Calculated properties

bct elemental silicon (#139) was studied in PBEsol, where its cell volume V equals 169.6 Å³, its number of atoms in the cell equals 8 and its volume per atom equals 21.20 Å³.